DFT results

| compound | symmetry | system | theory | remark | highest zone-center phonon frequency [cm⁻¹] |
|---|---|---|---|---|---|
| Cu2MnSiS4 | Pmn21 | - | r²SCAN | without LO-TO splitting | 512 |
| BaAgO₄ | P1̄, triclinic | - | GGA-PBEsol | doubtful: it relaxed to a cell whose proportions differ from the given one's by over 8%; without LO-TO splitting | 1200 |
| InGaSnO₅ | P2/m, monoclinic | - | r²SCAN | without LO-TO splitting | 771 |
| ordered W₀.₈₇₅Mo₀.₁₂₅Se₂ | P6̄m2, hexagonal | - | r²SCAN+rVV10 | without LO-TO splitting | 333 |
| rorisite (calcium fluorochloride) | - | - | r²SCAN | without LO-TO splitting | 349 |
| Cu₃Sn | I4/mmm, tetragonal | - | DFT-LDA | without LO-TO splitting | 230 |
| ScAg₃Zn₂ | P6₃/mmc, hexagonal | - | SevenNet-0 (machine-learned potential) | without LO-TO splitting | 188 |
| MgS2O7 | P-1 | - | HSE | without LO-TO splitting | 1402 |
| Cs₂Cu₂HfSe₄ | C222, orthorhombic | - | PET-OMat-S (machine-learned potential) | without LO-TO splitting | 246 |
| InGa₃NP₂As | Pmm2, orthorhombic | ε_biax = -1.5% in the (001) plane | GGA-PBEsol | without LO-TO splitting | 555 |
| SrCuIn₂Sn | I4mm, tetragonal | - | SevenNet-0 (machine-learned potential) | without LO-TO splitting | 164 |
| CNH₆F | R3m, rhombohedral | ε_biax = +1.5% in the (0001) plane | HSE06+D3 | without LO-TO splitting | 3158 |
| Ba₂TlInBr₅Cl | P1, triclinic | with the lattice vectors of Sr₂TlInBr₅Cl | r²SCAN | without LO-TO splitting | 201 |
| BaTi2N3 | Immm | - | GGA-PBEsol | without LO-TO splitting | 575 |
| BaCa₂S₃ | Immm, orthorhombic | - | SevenNet-l3i5 (machine-learned potential) | without LO-TO splitting | 287 |
| Cu₂In₂S₃Te | C2, monoclinic | +1.2% [100]/[010] shear strain | GGA-PBEsol | without LO-TO splitting | 302 |